At the r2SCAN meta-GGA level, monoclinic Y6ScIn2 in C2/m, no. 12 shows a compression modulus of 50 GPa.

At the DFT (PBEsol) level, hexagonal TiPdSi in P6_3mc, no. 186 shows a compression modulus of 163 GPa.

According to r2SCAN meta-GGA, hexagonal Zr3FeAl3Sn2 in P-62m, no. 189 has a compression modulus of 108 GPa.

At the r2SCAN meta-GGA level, Y2Rh2In in C2/c shows a compression modulus of 102 GPa.

At the r2SCAN meta-GGA level, orthorhombic CaYThSb3 in Imm2, no. 44 shows a compression modulus of 58 GPa.

According to r2SCAN+rVV10, LuPS4 in P21/c has a compression modulus of 25 GPa.

At the PET-OMAD-S (machine-learned potential) level, tetragonal ordered W0.5Mo0.5Al in P4mm, no. 99 shows a compression modulus of 177 GPa.

At the r2SCAN meta-GGA level, tetragonal ScCu4Zn8 in I4/mmm, no. 139 shows a compression modulus of 114 GPa.

According to r2SCAN meta-GGA, trigonal Li2Ba3Zr(PO4)4 in P3, no. 143 has a compression modulus of 52 GPa.

At the r2SCAN meta-GGA level, tetragonal Mg2Ir5GaB2 in P4/mbm, no. 127 shows a compression modulus of 237 GPa.

According to r2SCAN+U, triclinic AgNiO(AsO4) in P-1, no. 2 has a compression modulus of 76 GPa.

According to r2SCAN meta-GGA, triclinic CsRe(H3PO4)(HPO4)2 in P-1, no. 2 has a compression modulus of 22 GPa.